Calculated properties

| formula | symmetry | method | interband ε2 (0.5 eV) | interband ε2 (0.75 eV) | interband ε2 (1 eV) | interband ε2 (1.25 eV) | interband ε2 (1.5 eV) | interband ε2 (2 eV) |
|---|---|---|---|---|---|---|---|---|
| Ti₂Zr | #63 | r2SCAN meta-GGA | 60 | 61 | 53 | 39 | 31 | 27 |